Computed values

## orthorhombic As4 Ir1 Ni1 Ru2 Sr2 (No. 21)
r²SCAN+SOC results
unit cell volume (20 atoms): 393.9 Å³